Computed values

At the HSE06 level, the sulfur-phosphorus pair (SC–PC) in 4H-SiC (space group P63mc) (remark: shallow levels aren't counted) shows a maximum stable defect charge q of 3 e and a lowest stable charge state of 0 e.

According to HSE06, the tin-gallium pair (SnZn–GaZn) in B4 ZnO (remark: shallow levels aren't counted) has a maximum stable defect charge q of 3 e and a lowest stable charge state of 1 e.

At the HSE06 level, interstitial H in zinc-blende GaP (space group F-43m) (remark: shallow levels aren't counted) shows a maximum stable defect charge q of 1 e and a lowest stable charge state of -1 e.

According to HSE06, the carbon-carbon pair (CN–CB) in cubic BN (remark: shallow levels aren't counted) has a maximum stable defect charge q of 1 e and a lowest stable charge state of 0 e.

At the HSE06 level, the oxygen-boron pair (ON–BAl) in wurtzite AlN (space group P63mc) (remark: shallow levels aren't counted) shows a maximum stable defect charge q of 1 e and a lowest stable charge state of -1 e.

According to HSE06, the strontium-magnesium pair (SrHf–MgHf) in ordered Hf0.5Zr0.5O2 (space group Pc) (an ordered alloy) (remark: the host may rearrange around Mg_Hf–Sr_Hf(+2); shallow levels aren't counted) has a maximum stable defect charge q of 2 e.

At the HSE06 level, the potassium-carbon pair (K_i–C_Si) in α-quartz SiO2 (space group P3221) (remark: shallow levels aren't counted) shows a maximum stable defect charge q of 2 e.

At the HSE06 level, the selenium-selenium pair (SeSi–SeSi) in diamond cubic Si (remark: shallow levels aren't counted) shows a maximum stable defect charge q of 2 e and a lowest stable charge state of 0 e.

According to HSE06, the vacancy-oxygen pair (VIn–OP) in zinc-blende InP (remark: O_P–v_In(+2) can rearrange into a lower defect; O_P–v_In can rearrange into a lower defect; the host may rearrange around O_P–v_In(+2); shallow levels aren't counted) has a maximum stable defect charge q of 2 e.

At the HSE06 level, the tin-carbon pair (SnIn–CO) in bixbyite In2O3 (space group Ia-3) (remark: C_O–Sn_In(+7) has rearranged away from the named sites; C_O–Sn_In(+7) may not be converged; shallow levels aren't counted) shows a maximum stable defect charge q of 7 e.

At the HSE06 level, N on Ge's site next to interstitial O in diamond-cubic Ge (space group Fd-3m) (remark: shallow levels aren't counted) shows a maximum stable defect charge q of 1 e and a lowest stable charge state of -1 e.

According to HSE06, the silicon-silicon pair (SiAl–SiAl) in corundum (Al2O3) (remark: shallow levels aren't counted) has a maximum stable defect charge q of 2 e and a lowest stable charge state of -2 e.